r2SCAN with independent particles and G0W0's gap predicts that monoclinic Zn3Te2Se (Cc, No. 9) has a photovoltaic efficiency limit for an absorber thickness of 100 nm of 6.4 %.